Simulation summary

## Re3S3SeTe2 in Cm, no. 8
rev-vdW-DF2 results
unit-cell volume: 378.1 Å³
number of atoms in the cell: 18

## AuGe3Pd3SnSr2 in Cm, no. 8
PET-OMAD-S (machine-learned potential) results
unit-cell volume: 821.1 Å³
number of atoms in the cell: 40

## Pd2Ge in P4/nmm
DFT-PBEsol results
unit-cell volume (Z = 2): 90.88 Å³
volume per atom: 15.15 Å³

## C6H9TlF3NO in P21/c
rVV10 results
unit-cell volume (84 atoms): 834.0 Å³

## STaTe3Zr in P3m1, no. 156
r2SCAN+rVV10 results
unit-cell volume (Z = 1): 160.5 Å³

## BiZr2O2 in I4/mmm
DFT (r2SCAN) results
unit-cell volume (10 atoms): 162.9 Å³

## AsLa8Sb4Se3 in R-3m, no. 166
r2SCAN+rVV10 results
unit-cell volume (hexagonal axes): 1514 Å³
number of formula units Z: 3

## Cu5In in P-6m2, no. 187
optPBE-vdW results
unit-cell volume: 86.62 Å³
number of atoms in the cell: 6

## CuW in P4/mmm, no. 123
DFT-PBE results
unit-cell volume (2 atoms): 28.20 Å³
volume per atom: 14.10 Å³

## ordered AgAl0.5Ga0.5SeTe in C2, no. 5
PET-MAD-S 1.6 (machine-learned potential) results
unit-cell volume (16 atoms): 442.1 Å³

## BrClN2Ti2 in Pmm2, no. 25
MACE-MPA-0+D3(BJ) (machine-learned potential) results
unit-cell volume: 104.0 Å³
number of formula units Z: 1

## La4YTi4N10 in I4mm
DFT (r2SCAN) results
unit-cell volume: 544.2 Å³
number of atoms in the cell: 38

## NbIr3 in Pm-3m
r2SCAN-L results
unit-cell volume (4 atoms): 60.36 Å³

## C2Ge2HfSi3 in P3m1, no. 156
DFT-PBEsol results
unit-cell volume: 116.8 Å³
number of atoms in the cell: 8

## Ba(IO3)2·H2O in C2/c, no. 15
rev-vdW-DF2 results
unit-cell volume (Z = 4): 709.4 Å³
volume per atom: 14.78 Å³

## CoNi3W8 in Pm-3m, no. 221
SevenNet-l3i5 (machine-learned potential) results
unit-cell volume: 192.0 Å³
number of formula units Z: 1

## NbPtS4Se2Ta in Cm, no. 8
r2SCAN+D3(BJ) results
unit-cell volume: 363.3 Å³
number of formula units Z: 2
volume per atom: 20.18 Å³

## LiAgCuTaTe4 in P222
MS1 results
unit-cell volume: 247.3 Å³
number of atoms in the cell: 8

## NbCo2 in Cmcm
MACE-MPA-0 (machine-learned potential) results
unit-cell volume: 308.3 Å³
number of atoms in the cell: 24

## AgCu4Th in F-43m, no. 216
DFT (r2SCAN) results
unit-cell volume (24 atoms): 376.8 Å³

## GaIn2La3 in P-3m1, no. 164
r2SCAN+rVV10 results
unit-cell volume (6 atoms): 174.7 Å³

## cubic antiperovskite Mg3NSb
DFT (r2SCAN) results
unit-cell volume: 81.95 Å³
number of atoms in the cell: 5

## BiCaSr in Imm2, no. 44
PET-MAD-S 1.6 (machine-learned potential) results
unit-cell volume (12 atoms): 434.3 Å³

## AgBGe in P63/mmc
DFT (LDA) results
unit-cell volume: 86.66 Å³
number of formula units Z: 2